Calculated properties

Ag2FeSiS4 (Pc), 90° spiral spin structure by hybrid DFT (HSE06) => net magnetic moment μ 0.00 μ_B/atom
MoMnNi2P4 (Pmm2) by DFT (r2SCAN) => net magnetic moment μ 0.00 μ_B/atom
Li3Y2PuTe6 (C2/m) by r2SCAN+rVV10 => net magnetic moment μ 0.00 μ_B/atom
Ti6Nb3Zn (P21/m) by DFT (r2SCAN) => net magnetic moment μ 0.00 μ_B/atom
Y3MoN5 (P4/nmm) by DFT (r2SCAN) => net magnetic moment μ 0.00 μ_B/atom
Li2PdF5 (Cmcm) by DFT (r2SCAN) => net magnetic moment μ 0.00 μ_B/atom
CoPd2InSb (P-6m2) by GAM (remark: doubtful) => net magnetic moment μ 0.16 μ_B/atom
KNaS (Pnma) by DFT (r2SCAN) => net magnetic moment μ 0.00 μ_B/atom
LuCrO3 (Pnma) by r2SCAN+U => net magnetic moment μ 0.00 μ_B/atom
CuCo2O4 (I41/amd) by r2SCAN+U => net magnetic moment μ 0.00 μ_B/atom
BaLa2MnS5 (I4/mcm), spins ferromagnetic by hybrid DFT (HSE06) => net magnetic moment μ 0.56 μ_B/atom
ZrNb2Mn3 (P4/mmm) by DFT (r2SCAN) => net magnetic moment μ 0.79 μ_B/atom